Computed values

formula; symmetry; case; theory; film thickness t from the outermost nuclear positions [angstrom]; shortest interatomic distance [angstrom]
rhombohedral Ba4N2HBr; R-3m; (11-20) surface plane, slab thickness = 4.0 Å; r2SCAN meta-GGA; 2.612; 2.471